First-principles data

## (C₄H₈O₂)(Br₂) (C2/m, #12)
r2SCAN+rVV10 results
total magnetic moment per formula unit: 0.00 μB

## BaAuBi (P6̄m2, #187)
r2SCAN+rVV10 results
total magnetization per formula unit: 0.00 Bohr magnetons

## Sr₄Mn₄O₁₁ (Cmmm, #65)
r2SCAN+U results
net moment per formula unit: 14.00 μB

## Na₂H(BH₄) (Pmc2₁, #26)
DFT (LDA) results
total spin moment: 0.00 μB per formula unit

## AgCu2PSe4 (I-42m)
HSE06+D3 results
total magnetic moment: 0.00 μB per formula unit

## Fe₂NiZnC (P4/mmm, #123)
DFT-r2SCAN results
remark: another spin order may be lower
magnetic moment: 4.75 μB/formula unit

## Ca2FeAlPO3 (P4/nmm)
DFT-r2SCAN results
net moment per formula unit: 0.00 μB

## CaRu₂Ni₃ (P6/mmm, #191)
DFT-PBEsol results
remark: another spin order may be lower
total magnetization per formula unit: 1.51 Bohr magnetons